DFT results

PaTlOS2 (P4/mmm, tetragonal)
functional: r2SCAN meta-GGA
basal-plane hole effective mass: 0.46 mₑ
hole effective mass along the c axis: 17 mₑ

VCsAt3 (P63/mmc, hexagonal)
functional: r²SCAN+rVV10
basal-plane hole effective mass: 6.5 mₑ
hole effective mass along the c axis: 2.6 mₑ

Bi2Te3 (Pnma, orthorhombic)
functional: r²SCAN+rVV10
hole effective mass along the c axis: 0.46 mₑ
hole effective mass along [100]: 0.96 mₑ
mh* (∥ b): 1.5 mₑ
measured: Bi2Te3 (R-3m): hole mass = 0.21 m_e (300 K), hole mass = 0.09 m_e (in the basal plane, cyclotron mass, B parallel to c)

SrSeO3 (P21/c)
functional: r2SCAN meta-GGA
hole effective mass at 2 degrees from the crystallographic a direction: 2.3 mₑ
mh* (2° from c*): 18 mₑ
mh* (∥ b): 39 mₑ

C8H10N8O4Zn2 (C2/c, monoclinic)
functional: r²SCAN+rVV10
hole eff. mass (6° from c): 8.0 mₑ
hole mass 6° off the bc-plane normal: 46 mₑ

Ta3ScPb4O13 (R3m, rhombohedral)
functional: r2SCAN meta-GGA
basal-plane hole effective mass: 3.9 mₑ
hole effective mass along the c axis: 6.8 mₑ

Li4O18 (P21/c, monoclinic)
functional: r2SCAN meta-GGA
hole effective mass at 23° from [101]: 5.0 mₑ
hole effective mass at 24° from [10−1]: 9.8 mₑ
mh* (∥ b): 21 mₑ

ScBiAg2S4 (P2/m, monoclinic)
functional: r2SCAN meta-GGA
hole eff. mass (16° from c): 0.12 mₑ
hole mass 16° off the bc-plane normal: 0.62 mₑ
mh* (∥ b): 0.80 mₑ

PdRbCsI4 (Pmmm, orthorhombic)
functional: r²SCAN+rVV10
mh* (∥ b): 0.65 mₑ
hole effective mass along the c axis: 0.78 mₑ
hole effective mass along [100]: 6.7 mₑ

Bi9YBa10O30 (P-1, triclinic)
functional: r2SCAN meta-GGA
hole effective mass at 14° from [011]: 0.62 mₑ
hole mass 12° off the bc-plane normal: 0.65 mₑ
hole effective mass at 9° from [01−1]: 2.5 mₑ

HoPm2Rb3Se6 (C2/m, monoclinic)
functional: r²SCAN+rVV10
hole effective mass along [100]: 0.53 mₑ
mh* (∥ b): 0.54 mₑ
hole effective mass perpendicular to the ab plane: 3.3 mₑ

C14H20N4S (P21, monoclinic)
functional: r²SCAN+rVV10
hole effective mass along [100]: 6.2 mₑ
mh* (∥ b): 9.9 mₑ

MgK3Rb3Br8 (R-3m, rhombohedral)
functional: r²SCAN+rVV10
basal-plane hole effective mass: 7.1 mₑ
hole effective mass along the c axis: 11 mₑ

Zn5SeS4 (I-4m2, tetragonal)
functional: r2SCAN meta-GGA
basal-plane hole effective mass: 0.66 mₑ
hole effective mass along the c axis: 1.2 mₑ

C4H7N5O (P-1, triclinic)
functional: r²SCAN+rVV10
hole effective mass at 11 degrees from the crystallographic a direction: 1.8 mₑ
hole eff. mass (8° from c): 4.9 mₑ
effective hole mass at 3 degrees from the direction perpendicular to the a–c plane: 28 mₑ

TmHoCs2Se4 (P2/m, monoclinic)
functional: r²SCAN+rVV10
hole effective mass along [100]: 0.50 mₑ
mh* (∥ b): 0.50 mₑ
hole effective mass perpendicular to the ab plane: 3.9 mₑ

CuGd2FrS4 (Cmcm, orthorhombic)
functional: r²SCAN+rVV10
hole effective mass along [100]: 1.1 mₑ
hole effective mass along the c axis: 3.2 mₑ
mh* (∥ b): 4.0 mₑ

NpYCs2Se4 (P2/m, monoclinic)
functional: r²SCAN+rVV10
mh* (∥ b): 0.33 mₑ
hole effective mass along [100]: 18 mₑ

Li2S·5H2O (Cmcm, orthorhombic)
functional: r²SCAN+rVV10
hole effective mass along [100]: 3.6 mₑ
hole effective mass along the c axis: 10 mₑ
mh* (∥ b): 25 mₑ

CuTl2SbS4 (I-4, tetragonal)
functional: r²SCAN+rVV10
basal-plane hole effective mass: 0.64 mₑ
hole effective mass along the c axis: 4.6 mₑ

Ti4CaO9 (P4/n, tetragonal)
functional: r2SCAN meta-GGA
basal-plane hole effective mass: 3.2 mₑ
hole effective mass along the c axis: 28 mₑ

AlInZnSe4 (I-4, tetragonal)
functional: r²SCAN+rVV10
basal-plane hole effective mass: 0.70 mₑ
hole effective mass along the c axis: 0.94 mₑ

C32H26O2 (P-1, triclinic)
functional: r²SCAN+rVV10
hole effective mass at 18° from [1−11]: 2.7 mₑ
hole effective mass at 17° from [111]: 8.4 mₑ
hole effective mass at 7° from [10−1]: 30 mₑ

Ba3Li4Si2N6 (C2/m, monoclinic)
functional: r2SCAN meta-GGA
hole effective mass at 9° from [101]: 0.93 mₑ
mh* (∥ b): 1.2 mₑ
hole effective mass at 11° from [10−1]: 5.1 mₑ